r²SCAN predicts that Ba4AlGe3 (space group #25) has a bulk modulus of 30 GPa.
SevenNet-l3i5 (machine-learned potential) gives Ce2Se2BrCl (space group #115) (1/1 superlattice) a bulk modulus of 56 GPa.
r²SCAN gives MgPd5Cu2 (space group #139) a bulk modulus of 159 GPa.
r2SCAN+rVV10 predicts that C7H7Ag2BrO8S (space group #2) has a bulk modulus of 27 GPa.
r2SCAN+U predicts that MgNi3B4O10 (space group #1) has a bulk modulus of 147 GPa.
r²SCAN predicts that BePbPAs (space group #24) has a bulk modulus of 65 GPa.
r²SCAN predicts that Mg4AgAu5 (space group #123) has a bulk modulus of 97 GPa.
r²SCAN gives NaCdSbS3 (space group #15) a bulk modulus of 23 GPa.
r2SCAN+rVV10 predicts that CsAu3S2 (space group #164) has a bulk modulus of 18 GPa.
GGA-PBEsol gives HfSi2C3 (space group #25) a bulk modulus of 189 GPa.
r²SCAN predicts that CaAuSn (space group #44) has a bulk modulus of 63 GPa.
r2SCAN+rVV10 gives Bi2Sn2Te5 (space group #164) a bulk modulus of 34 GPa.
GGA-PBEsol predicts that Sc3BiO (space group #221) (at the lattice parameters of Sc3InO) has a bulk modulus of 117 GPa.
r2SCAN+rVV10 predicts that Ba2SrThTe7 (space group #44) has a bulk modulus of 35 GPa.
r²SCAN gives BaPt2Si (space group #194) a bulk modulus of 88 GPa.
r2SCAN+rVV10 gives C6H4AgN5 (space group #2) a bulk modulus of 21 GPa.
r²SCAN gives Fe2CrAl (space group #225) a bulk modulus of 132 GPa.
r²SCAN gives rock-salt zirconium monocarbide (space group #225) a bulk modulus of 231 GPa. When it is measured, the bulk modulus is 206 GPa (298 K).
MACE-MPA-0+D3(BJ) (machine-learned potential) gives In2Ga5P7 (space group #160) a bulk modulus of 78 GPa.
r²SCAN gives NbIrB3 (space group #63) a bulk modulus of 317 GPa.
HSEsol gives V2Al (space group #139) a bulk modulus of 174 GPa.
GGA-PBEsol gives MgCu2In (space group #194) a bulk modulus of 90 GPa.
r²SCAN predicts that Ti5TaIn2 (space group #139) has a bulk modulus of 112 GPa.
r²SCAN predicts that LiRhSn4 (space group #140) has a bulk modulus of 71 GPa.